[r²SCAN+D3(BJ)] HfS3SeZr [No. 8]: mean distance from the Hf site to its 6 nearest neighbours = 2.569 Å